DFT results

| compound | symmetry | system | functional | remark | total magnetic moment per atom [μB/atom] | experiment |
|---|---|---|---|---|---|---|
| Rb2Co2O3F2 | Cm | - | r2SCAN | - | 0.00 | - |
| Pb₃Ni₂O₅ | Cmmm | - | rev-vdW-DF2 | - | 0.06 | - |
| YInTiO5 | P-4m2 | - | r2SCAN | - | 0.00 | - |
| Ti6Ta2Mo | P-3 | - | r2SCAN | - | 0.00 | - |
| Ga₇Ru(BF₄)₈ | P1 | - | r2SCAN0 | the magnetic order is undecided | 0.06 | - |
| Fe₃Co₄ | - | (001) surface slab, t_film ≈ 10 Å, surface ∥ parent {100}_cubic | vdW-DF-cx+SOC | - | 2.11 | - |
| Ti₃Pt₅ | P2/m | - | HSE06 | - | 0.00 | - |
| Eu3TaO6 | R-3 | - | r2SCAN | - | 2.00 | - |
| Ca₇Ag₁₆BSe₁₆ | Cm | - | r2SCANh | - | 0.00 | - |
| SmRh₂ | Fd3̄m | - | AM05 | 4f moments left out | 0.00 | saturation moment per atom = 0.177 μB (cubic Laves) |
| ScTaFeCo | F4̄3m | - | r2SCAN | - | 0.28 | - |
| CoMnS4 | P21/c | - | r2SCAN | - | 0.36 | - |
| Li₃Lu₃Te₂O₁₂ | Ia3̄d | - | HSE06 | - | 0.00 | - |
| L10 PdAg | P4/mmm | - | r2SCAN | - | 0.00 | - |
| Tl2Cu2NiF6 | C2/m | - | r2SCAN+U | - | 0.00 | - |
| Ni₂FeTaO₆ | R3 | - | r2SCAN+U | - | 0.00 | - |
| Y₄NpS₅ | I4/mmm | - | r2SCAN | - | 0.00 | - |
| CeYCu2Si2 | P-3m1 | - | r2SCAN | - | 0.18 | - |
| CaFeRhAs₂ | I4̄m2 | - | r2SCAN | - | 0.00 | - |
| Nb₃Te₂Br₄ | C2/m | - | r2SCAN+D4 | - | 0.00 | - |
| Zr₂Co₂Ag | Immm | - | AM05 | - | 0.08 | - |
| Sr₂CoMoO₆ | P2₁/c | - | r2SCAN+U | - | 0.00 | - |
| CrAl4 | I4/m | spins alternating (001) planes | vdW-DF-cx | - | 0.00 | - |
| UNb₃ | P2₁/m | - | r2SCAN | the magnetic order is undecided | 0.03 | - |
| Zr₂TeBr₂ | P6₃/mmc | - | r2SCAN+D4 | - | 0.00 | - |
| CaAs3 | P-1 | - | r2SCAN+rVV10 | - | 0.00 | - |
| MgCrF₅ | C2/c | ↑↓↑↓ spin order | r2SCAN | - | 0.00 | - |
| V₂Pd₃Pt | Pmm2 | - | r2SCAN | - | 0.00 | - |
| FeCu₂Ga₄ | I4/mmm | constrained to the FeCu₂Al₄ lattice | r2SCAN+rVV10 | doubtful: the cells may be in different spin or electronic states, so their differences needn't come from the stated change | 0.24 | - |
| Fe6Ga2Al | C2/m | - | r2SCAN | - | 1.68 | - |
| Zn₂NHF₂ | Cc | - | r2SCAN | - | 0.00 | - |
| CeTe₂Br₂ | C2/m | - | r2SCAN+rVV10 | - | 0.00 | - |